DFT results

Within DFT (r2SCAN), RhAl<sub>8</sub> in I4/mmm, no. 139 is found to have a closest Al–Al contact distance of 2.69 angstrom and a Rh–Al nearest-neighbor distance of 2.73 angstrom. WFePt2 in P4/mmm was studied in DFT (r2SCAN), where its Fe–Pt nearest-neighbor distance equals 2.73 angstrom and its closest W–W contact distance equals 2.73 angstrom. V<sub>3</sub>Fe<sub>3</sub>C in Fd-3m, no. 227 was studied in DFT (r2SCAN), where its V–C nearest-neighbor distance equals 2.04 angstrom and its closest Fe–Fe contact distance equals 2.36 angstrom. Sc<sub>2</sub>FeSnSi in C2/m, no. 12 was studied in DFT (r2SCAN), where its Fe–Si nearest-neighbor distance equals 2.33 angstrom, its Fe–Sn nearest-neighbor distance equals 2.68 angstrom, its Sc–Si nearest-neighbor distance equals 2.75 angstrom and its Sc–Fe nearest-neighbor distance equals 2.80 angstrom. CsPHSe<sub>3</sub> in C2/m, no. 12 was studied in r2SCAN+rVV10, where its H–Se nearest-neighbor distance equals 1.77 angstrom, its P–Se nearest-neighbor distance equals 2.14 angstrom and its Cs–Se nearest-neighbor distance equals 3.73 angstrom. NH4NO3 in P-421m was studied in r2SCAN+rVV10, where its N–H nearest-neighbor distance equals 1.03 angstrom and its N–O nearest-neighbor distance equals 1.24 angstrom. Within DFT (r2SCAN), Ni<sub>2</sub>TiSn in P6<sub>3</sub>/mmc, no. 194 is found to have a closest Ni–Ni contact distance of 2.46 angstrom, a Ni–Sn nearest-neighbor distance of 2.51 angstrom and a Ni–Ti nearest-neighbor distance of 2.60 angstrom. Within DFT (r2SCAN), Rb<sub>2</sub>SbF<sub>5</sub> in Cmcm, no. 63 is found to have a Sb–F nearest-neighbor distance of 1.96 angstrom and a Rb–F nearest-neighbor distance of 2.75 angstrom.